Simulation summary

Formula  Space group  Method  Result
Na2KBN2  No. 139  HSE06  theoretical minimum direct band gap 3.56 eV
CsOsH2Br8  P-1  HSE06  theoretical minimum direct band gap 1.65 eV
B4CO4  No. 82  HSE06  theoretical minimum direct band gap 7.35 eV; theoretical fundamental gap including spin–orbit effects 7.04 eV
RuAgF6  No. 163  HSE06  theoretical minimum direct band gap 2.07 eV